Simulation summary

r2SCAN gives Mn₃GeS₄ (Pm3̄m) a conventional cell volume (8 atoms) of 142.0 Å³.
r2SCAN predicts that Sc2RuFeO6 (R3) has a conventional cell volume (hexagonal axes, 30 atoms) of 330.7 Å³.
r2SCAN gives Gd2Co7-type Th₂Co₇ a conventional cell volume (hexagonal axes, 54 atoms) of 803.0 Å³.
OFR2 gives NbTi2SiC4 (P3m1) a conventional cell volume of 101.3 Å³ and a number of formula units Z of 1.
PET-OMat-S (machine-learned potential) gives LaFeCrO₄ (R3m) a conventional cell volume (hexagonal axes) of 299.4 Å³ and a number of formula units Z of 3.
PBE predicts that ScYAlN₃ (I4mm) has a conventional cell volume (12 atoms) of 144.1 Å³ and a volume per atom of 12.01 Å³.
PBE gives KRuO3 (R-3) a conventional cell volume (hexagonal axes, Z = 6) of 451.8 Å³.
BLYP predicts that ScAgGa (P6̄m2) has a conventional cell volume (3 atoms) of 59.20 Å³.
r2SCAN+rVV10 predicts that LaSbTe (P4/nmm) has a conventional cell volume of 186.3 Å³ and a number of atoms in the cell of 6.
r2SCAN gives LaY4Au5 (P4/mmm) a conventional cell volume of 237.4 Å³ and a number of formula units Z of 1.
HSE06 gives Ba₂CuSe₃ (P2₁/c) a conventional cell volume of 722.2 Å³, a number of atoms in the cell of 24 and a volume per atom of 30.09 Å³.
MACE-MPA-0 (machine-learned potential) predicts that TaFeP (Pnma) has a conventional cell volume of 152.4 Å³, a number of atoms in the cell of 12 and a volume per atom of 12.70 Å³.
EAM (force field) predicts that Fe3Cu4 (R3) has a conventional cell volume (hexagonal axes) of 250.3 Å³, a number of formula units Z of 3 and a volume per atom of 11.92 Å³.
rigid-ion Morse (force field) predicts that alpha-quartz GeO2 (P3221) has a conventional cell volume of 149.6 Å³, a number of atoms in the cell of 9 and a volume per atom of 16.62 Å³.
r2SCAN gives TiOF (P4₂/m) a conventional cell volume of 136.8 Å³, a number of formula units Z of 4 and a volume per atom of 11.40 Å³.
vdW-DF2 predicts that anti-CdI2-type Ti2O (P-3m1) has a conventional cell volume (3 atoms) of 38.69 Å³ and a volume per atom of 12.90 Å³.